| Crystal | Space group | Functional | S_vib(50 K) [J/(mol K)] | S_vib(100 K) [J/(mol K)] | S_vib(200 K) [J/(mol K)] | S_vib(298 K) [J/(mol K)] | S_vib(600 K) [J/(mol K)] | S_vib(1000 K) [J/(mol K)] |
|---|---|---|---|---|---|---|---|---|
| HfLa2O5 | Cmcm | r²SCAN | 16.0 | 54.4 | 130.4 | 191.2 | 316.8 | 415.2 |